Calculated properties

At the r²SCAN+rVV10 level, monoclinic NpAg₂Cs₂Se₄ in C2/m shows an electron effective mass mn* (density of states) of 6.8 m0, a 300 K effective density of conduction-band states NC of 4.4e+20 cm⁻³, an energy separation to the next conduction band of the same spin of 0.01 eV, a mh of 1.2 m0, a hole density-of-states effective mass of 2.9 m0 and a VB effective density of states at room temperature of 1.3e+20 cm⁻³.